At the r2SCAN with spin–orbit coupling level, positive charge carriers (holes) in ZnCuLaP2 (P3m1) (remark: The undoped crystal's own electrons and holes change the coefficient by 10 μV/K or more up to 10¹⁸ per cm³ at 300 K, up to 10¹⁹ at 600 K and up to 10²⁰ at 900 K, and the second set's often at heavier doping and lower temperature too. Those values, of which some even have their sign reversed, hang on the gap, and on giving electrons and holes the same relaxation time. r2SCAN usually makes a gap too narrow. HSE06 gives these bands a gap of 0.48 eV) shows a 600 K Seebeck coefficient when doped to 1e+18 carriers per cubic centimeter of -13 μV/K, a 600 K Seebeck coefficient when doped to 1e+19 carriers per cubic centimeter of 189 μV/K, a 600 K Seebeck coefficient when doped to 1e+20 carriers per cubic centimeter of 183 μV/K and a 600 K Seebeck coefficient when doped to 1e+21 carriers per cubic centimeter of 80 μV/K.
At the r²SCAN level, SnRh4Mg2Y (R-3m) shows an unscreened Drude plasma energy of 3.71 eV, a lowest unscreened intraband plasma energy over electric-field directions of 3.57 eV, a lowest-energy plasmon of 14.61 eV, a −ε1/ε2 at 633 nm of 0.04, an αs (opaque sample) of 43 % and a T_vis of a 10 nm film of 27 %.